First-principles data

La2PdPt3Si4 [P-4m2] was studied in DFT (r2SCAN), where its La 5d partial density of states at the Fermi level per eV per La atom equals 0.70, its La 4f partial density of states at the Fermi level per eV per La atom equals 0.089, its Pd 4d partial density of states at the Fermi level per eV per Pd atom equals 0.37, its Pt 5d partial density of states at the Fermi level per eV per Pt atom equals 0.28 and its Si 3p partial density of states at the Fermi level per eV per Si atom equals 0.40.